First-principles data

formula  space group  functional  estimated depth of the Ce³⁺ 5d level below the conduction band edge [eV]
Cs₃Gd₂I₉  P6₃/mmc, no. 194  PBEsol, at the ground state's structure  0.56